DFT results

r2SCAN+rVV10 run on tetragonal InSnO2F (P4mm, No. 99) finished: shear modulus of elasticity = 26.5 GPa, Young's modulus (Y) = 70.3 GPa, Poisson's ratio (μ) = 0.33, D_calc = 6.22 g/cm3, K = 60.8 GPa, universal anisotropy index A^U = 3.7
r2SCAN meta-GGA run on orthorhombic ordered SrIn0.75Ga0.25 (Pmm2, No. 25) finished: shear modulus of elasticity = 19.3 GPa, Young's modulus (Y) = 47.5 GPa, Poisson's ratio (μ) = 0.23, D_calc = 4.63 g/cm3, K = 28.0 GPa, universal anisotropy index A^U = 1.2
r2SCAN meta-GGA run on tetragonal BaNiRuAs2 (I-4m2, No. 119) finished: shear modulus of elasticity = 33.3 GPa, Young's modulus (Y) = 86.8 GPa, Poisson's ratio (μ) = 0.30, D_calc = 7.17 g/cm3, K = 72.8 GPa, universal anisotropy index A^U = 0.61
r2SCAN meta-GGA run on orthorhombic Ca3Zn4Ge4 (Immm, No. 71) finished: shear modulus of elasticity = 43.1 GPa, Young's modulus (Y) = 105 GPa, Poisson's ratio (μ) = 0.22, D_calc = 4.98 g/cm3, K = 61.9 GPa, universal anisotropy index A^U = 0.42